DFT results

Te-for-Si substitution at the graded interface of SiO2 with (001)-oriented Si, 0.42 × 10¹⁴ atoms per square centimeter
functional: DFT (r2SCAN)
remark: another sort of site lies lower; an idealized interface; this method failed its lab check
dopant segregation energy (interface minus Si bulk): -0.78 eV
dopant-induced potential step at the SiO2/Si interface (positive when SiO2 bands rise relative to Si): -0.02 eV

Bi substituting for Ge or Si at the SiO2/Si0.5Ge0.5(001) interface, 1.62 × 10¹⁴ atoms per square centimeter
functional: DFT (r2SCAN)
remark: an idealized interface; this method failed its lab check
interface segregation energy with respect to a bulk-like site in Si0.5Ge0.5: -0.02 eV

N_Ge substitutional impurity at the NiGe(101)∥Ge(111) interface, 1.79 × 10¹⁴ atoms per square centimeter
functional: hybrid DFT (HSE06)
remark: another sort of site lies lower; an idealized interface; the same calculation in r2SCAN failed its lab check
dopant segregation energy (interface minus Ge bulk): -2.15 eV
interface segregation energy with respect to a bulk-like site in NiGe: -2.56 eV
ΔE for impurity transfer (bulk Ge → bulk NiGe): 0.41 eV

C substituting for Si at the type-B CoSi2(111)/Si(111) interface, 1.95 × 10¹⁴ atoms per square centimeter
functional: DFT (r2SCAN)
remark: another sort of site lies lower; a nearly equal site gives another shift; the contact is strongly strained; a lone dopant may differ; an idealized interface; this method failed its lab check
dopant segregation energy (interface minus Si bulk): 0.03 eV
interface segregation energy with respect to a bulk-like site in CoSi2: -1.60 eV
ΔE for impurity transfer (bulk Si → bulk CoSi2): 1.64 eV

Al_Si substitutional impurity at the ScSi(010)∥Si(001) interface, 0.42 × 10¹⁴ atoms per square centimeter
functional: DFT (r2SCAN)
remark: a nearly equal site gives another shift; the reference site may not be converged; an idealized interface; this method failed its lab check
dopant segregation energy (interface minus Si bulk): -0.68 eV
interface segregation energy with respect to a bulk-like site in ScSi: -0.95 eV